At the r2SCAN+rVV10 level, ScBaLiCl6 in P-31c, No. 163 shows a mean Bader charge on lithium atoms of 0.91 e, a mean Bader charge on barium atoms of 1.66 e, a mean Bader charge on scandium atoms of 2.03 e and a mean Bader charge on chlorine atoms of -0.77 e.
According to DFT (r2SCAN), Zr2Y2O7 in P21, No. 4 has an average Bader volume of Y of 12.6 Å^3, an average Bader volume of Zr of 10.2 Å^3 and an average Bader volume of O of 14.2 Å^3.
According to r2SCAN with HSE06 band edges, Y_{i} in ScY3O6 in Ia-3, No. 206 (remark: further charges may be stable) has an unpaired electron count at charge +3 of 0.00, an unpaired electron count at charge +2 of 1 and an unpaired electron count at charge +1 of 0.00.
At the DFT (r2SCAN) level, V3GaO8 in Cm shows a maximum site-projected spin moment of 0.768 μ_B.
According to LDA+U, C14H8Fe2N6O4S4 in P-1, No. 2 (under 6 GPa) has a total magnetic moment per atom of 0.05 Bohr magnetons per atom.
At the r2SCAN+rVV10 level, C12H14O7 in P21, No. 4 shows an E_f of -0.42 eV/atom.
At the r2SCAN+U level, CoCa5O6 in C2/m, No. 12 shows a single-crystal elastic constant C46 of -4.6 GPa.
At the DFT (r2SCAN) level, Zr5CoSb3 in P63/mcm shows a total magnetic moment per atom of 0.00 Bohr magnetons per atom.
At the DFT (r2SCAN) level, Pd6BaO12 in C2/m, No. 12 shows a magnetization of 0.099 T and a spin polarization of the density of states at the Fermi level of 91 %.
At the r2SCAN+rVV10 level, amorphous Hf73Si27 oxide (remark: a learned potential made the glass; this method failed its lab check; its conductivities tend to be low) shows an Allen–Feldman thermal conductivity κAF at T = 100 K of 0.348 W m⁻¹ K⁻¹, an Allen–Feldman thermal conductivity κAF at T = 150 K of 0.474 W m⁻¹ K⁻¹, an Allen–Feldman thermal conductivity κAF at T = 200 K of 0.569 W m⁻¹ K⁻¹, an Allen–Feldman thermal conductivity κAF at T = 250 K of 0.640 W m⁻¹ K⁻¹, an Allen–Feldman thermal conductivity κAF at T = 400 K of 0.759 W m⁻¹ K⁻¹ and an Allen–Feldman thermal conductivity κAF at T = 500 K of 0.798 W m⁻¹ K⁻¹.
At the DFT (r2SCAN) level, SnTaNbO6 in P-31c shows a shear modulus G of 43.3 GPa, an elastic modulus of 114 GPa, a Poisson coefficient of 0.31, a ρ of 6.44 g/cc, a bulk modulus B of 85.6 GPa and a universal anisotropy of 1.4.
According to DFT-PBEsol, MgCd2Zn2Te5 in Imm2 has an effective mass of electrons of 0.09 mₑ.
At the DFT (r2SCAN) level, MgTeO3 in Pnma shows a bulk modulus B of 58 GPa.
According to DFT (r2SCAN), scheelite-type NaIO4 has a lattice vibrational free energy at 50 K of 63 meV/atom, a lattice vibrational free energy at 100 K of 61 meV/atom, a lattice vibrational free energy at 200 K of 48 meV/atom, a lattice vibrational free energy at 298 K of 26 meV/atom, a lattice vibrational free energy at 600 K of -75 meV/atom and a lattice vibrational free energy at 1000 K of -264 meV/atom.
According to r2SCAN+rVV10, Lu2O3 in P42/nmc, No. 137 has a total magnetic moment per atom of 0.00 Bohr magnetons per atom.
At the r2SCAN+rVV10 level, monolayer MoTe2 on Ru(0001) shows an unrelaxed separation energy per unit area of 1.62 J/m^2, an interface distance d of 2.50 angstrom, a work function Φ of the contact of 5.19 eV and a change in vacuum level upon adsorption of the 2D material of -0.825 eV.